First-principles data

With optPBE-vdW, we obtain for Ge₁₁C in #156 a calculated band-gap energy of 0.00 eV.
With WC, we obtain for Zr3N in P6322 (on the lattice of Ti3N) a calculated band-gap energy of 0.00 eV.
Calculations on Pt₅Ag₇ in #164 with r2SCAN+rVV10 yield a density of 15.02 g/cm3, a signed distance to the hull of all other phases (positive above) of 2 meV/atom, an atomization energy per atom of 4.43 eV atom⁻¹ and an electronic density of states at the Fermi level N(E_F) of 0.37 per eV per atom.
With r2SCAN+rVV10, we obtain for Ag₂In₂Se₃S in #5 an average volume per atom of 26.4 Å³ per atom.
With GGA-PBEsol, we obtain for Zn2Zr3O8 in C2/m a heat of formation of -2.74 eV atom⁻¹.
Calculations on CoNi6Al in P4/mmm (double counting: fixed, bands: pbesol, kelvin: 600) with PBEsol+DMFT at 600 K with a fixed double counting yield a magnetic-ion contribution to the states at the poorer edge of the DMFT gap (0 if there is no gap or a wide band sets it) of 0.00 %.
With r2SCAN+rVV10, we obtain for cubic LaRh₂ (100) covered by rhombohedral antimony (0001) a work of separation (WoS) of 2.30 J m-2, a minimum distance across the interface d_min of 2.55 angstrom and a ΔΦ (Sb relative to LaRh₂) of 1.03 eV.
With r2SCAN+rVV10, we obtain for InAt₂ in #52 an energy above hull (E_hull) of 8 meV/atom, a density of 6.60 g/cm3 and an E_form (SOC) of -0.327 eV atom⁻¹.
Calculations on perovskite-type YRh₃B in #221 with r²SCAN yield an absolute Raman efficiency of the dominant peak of 0 ×10⁻⁹ per cm per sr and a sum of the scattering efficiencies of all Raman lines of 0 ×10⁻⁹ per cm per sr.
With GGA-PBEsol, we obtain for a Se_S center in Zr₅Pb₃S in #193 (1 of 4 replaced) a near-Fermi-level density of states (DOS, window half-width ≈ 0.4 eV) of 0.547 states/eV per atom.
With HSE, we obtain for BiInNbO₆ in #102 a calculated band-gap energy of 0.00 eV.
Calculations on BaSbBiO6 in P312 with PBEsol+U yield an average volume per atom of 16.5 Å³ per atom.
With r²SCAN, we obtain for ScAg₂Al in #194 an average volume of scandium atoms by Bader partitioning of 12.0 Å3, an average volume of silver atoms by Bader partitioning of 24.4 Å3 and an average volume of aluminum atoms by Bader partitioning of 13.6 Å3.
Calculations on RhSn on β-Ga₂O₃ (001) with r2SCAN with HSE06 band edges (remark: this method failed its lab check) yield an n-type SBH of 1.07 eV and a p-type SBH of 3.12 eV.
With HSE, we obtain for InNp₂Cl₈ in #12 a calculated minimum direct energy gap of 0.26 eV.
Calculations on TiCoPdSn in I-4m2 with r²SCAN yield a net magnetization of 0.31 μB per atom.
With r²SCAN, we obtain for Au₃VS₃Se in #160 a lowest zone-centre optic mode frequency (negative when imaginary) of 22.62 cm-1.
Calculations on TlBiTe2 in R-3m (at 300 K) with r2SCAN+rVV10 yield a frequency below which phonons contribute 50% of κ_L in 100 nm grains of 31 cm-1 and a frequency below which phonons contribute 90% of κ_L in 100 nm grains of 89 cm-1.
With r²SCAN, we obtain for SrPdSe in I4/mmm a net magnetization of 0.00 μB per atom.
Calculations on CaAl2Ge2O8 in P-3 (at 600 K) with r²SCAN yield a κ_lat of 3.1 W/(m·K), an isotopically pure κ_ph of 3.1 W/(m·K), a κ_ph with boundary scattering for 100 nm grains of 2.5 W/(m·K), a lattice contribution to the thermal diffusivity of 1.2 mm²/s, a heat capacity at constant volume (C_v) of 2.70 MJ/(m³ K) and a heat-capacity-weighted anharmonic linewidth (% of frequency) of 4.3.
Calculations on CaGa in Cmcm with r²SCAN yield a net magnetization of 0.00 μB per atom.
With HSE, we obtain for BiMn₃(IO₃)(SeO₃)₇ in #1 a heat of formation of -0.91 eV atom⁻¹.
With BLYP, we obtain for Pd₃Au₃In₂ in #47 a calculated band-gap energy of 0.00 eV.
Calculations on Mg₄RuO₅ in #12 with r²SCAN yield a net magnetization of 0.00 μB per atom.